Calculated properties

When LaPtGe₃ [I4mm, tetragonal] (+1.5% [001] uniaxial strain) is calculated with DFT (PBEsol), the lowest zone-center optical phonon frequency (negative if imaginary) is 77.48 1/cm.

When SrAl₂Se₄ [Cccm, orthorhombic] is calculated with r2SCAN+rVV10 shifted to the HSE06 gap, the n_∞ is 2.27, the electronic contribution to the dielectric constant is 5.16, the index of refraction at 589 nm is 2.37, the birefringence Δn at long wavelengths is 0.097, the optical birefringence at 589 nm is 0.112 and the Abbe's number is 19.

We ran DFT (LDA) on a substitutional P impurity at the Bi site (P_{Bi}) (3-fold site) in laitakarite (Bi₄Se₃) [R3̄m, rhombohedral] (on 1 of 16 sublattice sites) and found that its calculated energy of the lowest unoccupied state relative to the highest occupied state is 0.115 eV.

We ran DFT (r2SCAN) on the Ni₂GaS₃ (010) surface [Cc, monoclinic] and found that its γ_surf is 0.52 J m⁻².

We ran r2SCAN+rVV10 on Pm-3m RuAl(110) on C2/c VS4(11-1) (remark: this method failed a lab check: work of separation) and found that its separation work is 2.07 J m⁻².

We ran HSE06 with spin–orbit coupling on YAg₂SbS₄ [P2/m, monoclinic] and found that its intrinsic Seebeck coefficient at 600 K with DOS scattering is 64 μV/K and its intrinsic Seebeck coefficient at 900 K with DOS scattering is -22 μV/K.

When InGa₄As₄Sb [Cm, monoclinic] is calculated with DFT (r2SCAN), the unit-cell edge length a is 13.72 angstrom, the lattice constant b is 4.134 angstrom and the cell parameter along the c axis is 10.14 angstrom.

When GaGeSe [R3̄m, rhombohedral] (600 K) is calculated with r2SCAN+rVV10, the third-order force as a percentage of the second-order force for classical thermal displacements is 23, the percentage contribution of four-phonon processes to the scattering of heat-carrying phonons is 13 and the Wigner coherence term as a percentage of total κ_L is 1.

When BiInSe2 [R-3m] is calculated with r2SCAN+rVV10, the absorptive part of the interband relative permittivity at 3 eV is 20 and the absorptive part of the interband relative permittivity at 5 eV is 3.6.

When CdAuF5 [P-1] (-2.25% biaxial strain in the (001) plane, other dimensions held) is calculated with G0W0+BSE, the exciton binding energy (lowest direct state) is 4.303 eV, the energy of the lowest optically active exciton is 5.616 eV and the real part of the complex refractive index at 589 nm with excitonic effects is 1.544.

When Tl₂Mn₃F₈ [R3̄m, rhombohedral] is calculated with r2SCAN+U (remark: the magnetic order is undecided), the largest atomic magnetic moment is 4.26 Bohr magnetons, the magnetization is 0.75 T and the FM stabilisation energy against the most favourable competing order is 0.0 meV per magnetic atom.

When TlMg₂In₂Cl₇ [C2/m, monoclinic] is calculated with r2SCAN+rVV10, the Mg–Cl nearest-neighbor distance is 2.45 angstrom, the In–Cl nearest-neighbor distance is 3.04 angstrom and the Tl–Cl nearest-neighbor distance is 3.45 angstrom.

We ran r2SCAN+rVV10 with HSE06 band edges on F on Te's site in ZrGeTe4 [Cmc21] (site 4a at 0 0.22 0.42, in the growth that favours it most) (remark: further charges may be stable) and found that its formation energy (charge +1, Fermi level at VBM) is 1.04 eV and its formation energy (charge 0, Fermi level at VBM) is 1.76 eV.

When La₁₇Al₄Si₉N₃₃ [F4̄3m, cubic] is calculated with hybrid DFT (HSE06), the calculated E_g (direct) is 2.68 eV and the bandgap calculated with spin–orbit coupling (SOC) is 2.68 eV.

We ran DFT (r2SCAN) on SrCu₂Sb₂ [P4/nmm, tetragonal] and found that its electronic density of states N(E_F) with SO coupling is 0.29 per eV per atom.

We ran DFT (r2SCAN) on Fe₂Sc₂S₅ [Cmc2₁, orthorhombic] and found that its largest atomic magnetic moment is 3.34 Bohr magnetons, its magnetization is 0.00 T and its FM stabilisation energy against the most favourable competing order is -36 meV per magnetic atom.

We ran r2SCANh, of the electrons alone, at long wavelengths on Pb2HfO4 [P42/mbc] and found that its birefringence Δn is 0.051 and its n is 2.127.

We ran r2SCAN+U+rVV10 on K₂NaCu₂Cl₆ [C2/m, monoclinic] and found that its principal component of the electric field gradient at the potassium site is -0.85 ×10²¹ V/m², its K-site field-gradient asymmetry parameter is 0.38, its magnitude of e²qQ/h at the K site is 1.24 MHz, its highest-frequency K NQR line is 0.635 MHz, its principal component of the electric field gradient at the sodium site is -0.51 ×10²¹ V/m² and its Na-site field-gradient asymmetry parameter is 0.84.

We ran r2SCAN+rVV10 on Rb₂HgGeBr₆ [R3̄, rhombohedral] and found that its energy separation between the two highest valence bands is 1.25 eV.

We ran DFT (r2SCAN) on Sc₂Mn₅AlB₂ [P4/mbm, tetragonal] and found that its number of 3d electrons per scandium atom in filled states is 1.9, its normalized first moment of the occupied Sc 3d projected density of states about E_F is -2.16 eV, its number of 3d electrons per manganese atom in filled states is 5.8, its normalized first moment of the occupied Mn 3d projected density of states about E_F is -2.57 eV, its number of 3p electrons per aluminum atom in filled states is 2.7 and its normalized first moment of the occupied Al 3p projected density of states about E_F is -3.07 eV.

When C₉H₁₀BrNO [Cc, monoclinic] is calculated with r2SCAN+rVV10 shifted to the HSE06 gap, the n_∞ is 1.78, the electronic contribution to the dielectric constant is 3.16, the index of refraction at 589 nm is 1.83, the birefringence Δn at long wavelengths is 0.437, the optical birefringence at 589 nm is 0.518 and the Abbe's number is 18.

We ran r2SCAN+U shifted to the HSE06 gap on SrCr(PO₄)₂ [P1̄, triclinic] and found that its calculated E_onset − E_g is 0.05 eV, its optical absorption edge at 10 μm⁻¹ (direct transitions only) is 2.52 eV, its absorption coefficient at 589 nm from direct transitions is 5.1 per μm and its ideal PCE at 0.5 μm absorber thickness (direct transitions only) is 25.7 %.

We ran r2SCAN with spin–orbit coupling on free holes in Pb₄TiO₆ [Cc, monoclinic] and found that its peak thermoelectric power factor per relaxation time at 300 K is 11 ×10¹⁰ W/(m K² s).

We ran hybrid DFT (HSE06) on a vacant Se site (Va_{Se}) in Ag₂SiSe₃ [P2₁/c, monoclinic] (reduced coordinates (0.04, 0.75, 0.85), position 4e) (remark: further charges may be stable) and found that its (2+/0) transition level above the valence band is 0.27 eV and its (2+/0) transition level below the conduction band is 1.42 eV.